| compound | symmetry | functional | remark | result |
|---|---|---|---|---|
| Li2B2Se5 | Cmcm | r2SCAN+rVV10 | - | net moment per formula unit 0.00 μB |
| Ba2UMnS4O2 | I4/mmm, tetragonal | optB88-vdW+U | another spin order may be lower | total moment μ_tot 5.0 μB per formula unit |